First-principles data

Within r2SCAN shifted to the HSE06 gap, AcRh2O6 (actinium rhodium oxide) in P-31m is found to have a calculated onset–gap separation (E_onset − E_gap) of 0.05 eV, a threshold energy for direct absorption of 10 per micrometer of 0.52 eV, an α at 589 nm (direct transitions only) of 4.5 per μm and an ideal solar cell efficiency η (thickness L = 0.5 μm, direct absorption) of 13.1 %.
magnesium indium telluride in I-4 was studied in r2SCAN+rVV10 shifted to the HSE06 gap, where its calculated onset–gap separation (E_onset − E_gap) equals 0.04 eV, its threshold energy for direct absorption of 10 per micrometer equals 2.64 eV, its α at 589 nm (direct transitions only) equals 1.7 per μm and its ideal solar cell efficiency η (thickness L = 0.5 μm, direct absorption) equals 20.8 %.
Within r2SCAN+rVV10 shifted to the HSE06 gap, KNaPb2As2 (potassium sodium lead arsenide) in P3m1 is found to have a calculated onset–gap separation (E_onset − E_gap) of 0.24 eV, a threshold energy for direct absorption of 10 per micrometer of 1.76 eV, an α at 589 nm (direct transitions only) of 22 per μm and an ideal solar cell efficiency η (thickness L = 0.5 μm, direct absorption) of 13.8 %.
VSBr in P21/m was studied in r2SCAN+rVV10 shifted to the HSE06 gap, where its calculated onset–gap separation (E_onset − E_gap) equals 0.28 eV, its threshold energy for direct absorption of 10 per micrometer equals 2.22 eV, its α at 589 nm (direct transitions only) equals 2.3 per μm and its ideal solar cell efficiency η (thickness L = 0.5 μm, direct absorption) equals 23.6 %.
ErSb2O4Cl in P4/mmm was studied in r2SCAN shifted to the HSE06 gap (remark: 4f levels left out), where its calculated onset–gap separation (E_onset − E_gap) equals 0.74 eV, its threshold energy for direct absorption of 10 per micrometer equals 4.01 eV, its α at 589 nm (direct transitions only) equals 0.00 per μm and its ideal solar cell efficiency η (thickness L = 0.5 μm, direct absorption) equals 7.5 %.
Within r2SCAN shifted to the HSE06 gap, In3GaF6 in Fmmm is found to have a calculated onset–gap separation (E_onset − E_gap) of 0.02 eV, a threshold energy for direct absorption of 10 per micrometer of 2.20 eV and an ideal solar cell efficiency η (thickness L = 0.5 μm, direct absorption) of 25.5 %.
WS2 in P-6m2 was studied in r2SCAN shifted to the HSE06 gap + spin-orbit coupling, where its calculated onset–gap separation (E_onset − E_gap) equals 0.23 eV, its threshold energy for direct absorption of 10 per micrometer equals 2.53 eV, its α at 589 nm (direct transitions only) equals 3.3 per μm and its ideal solar cell efficiency η (thickness L = 0.5 μm, direct absorption) equals 18.8 %.
Within r2SCAN+U shifted to the HSE06 gap, V3O4F2 in P-1 is found to have a calculated onset–gap separation (E_onset − E_gap) of 0.08 eV, a threshold energy for direct absorption of 10 per micrometer of 2.01 eV, an α at 589 nm (direct transitions only) of 17 per μm and an ideal solar cell efficiency η (thickness L = 0.5 μm, direct absorption) of 24.5 %.